## NaPtUSe3 (Cmcm)
r²SCAN results
unit cell volume: 581.0 Å³
number of atoms in the cell: 24
volume per atom: 24.21 Å³